r2SCAN run on Co2GeP (No. 14) finished: ħω_p = 1.80 eV, √⟨v_F²⟩ = 3.08 ×10⁵ m/s, ρλ = 49.9 ×10⁻¹⁶ Ω m², ω_p,min = 1.31 eV, maximum Drude plasma frequency = 2.50 eV, resistivity scaling figure of merit ρλ for the best axis = 29.4 ×10⁻¹⁶ Ω m²
r2SCAN run on Cs2Hg5 (No. 12) finished: ħω_p = 2.68 eV, √⟨v_F²⟩ = 4.94 ×10⁵ m/s, ρλ = 36.3 ×10⁻¹⁶ Ω m², ω_p,min = 2.25 eV, maximum Drude plasma frequency = 3.32 eV, resistivity scaling figure of merit ρλ for the best axis = 25.1 ×10⁻¹⁶ Ω m²